Computed values

CaBi2Cu2O4Se2 (space group I4/mmm) was studied in r²SCAN+rVV10, where its unscreened Drude ħω_p equals 2.68 eV, its lowest of the three principal unscreened plasma energies equals 1.20 eV, its ħω of the lowest plasmon equals 1.53 eV, its transparency bandwidth above the plasmon resonance equals 0.00 eV, its solar absorptance of an opaque sample equals 71 % and its T_vis of a 10 nm film equals 81 %. Within r²SCAN+rVV10, Bi3Ba2 (space group Immm) is found to have an unscreened Drude ħω_p of 3.72 eV, a lowest of the three principal unscreened plasma energies of 1.04 eV, a ħω of the lowest plasmon of 9.67 eV, a solar absorptance of an opaque sample of 52 % and a width of the hyperbolic region of 0.36 eV.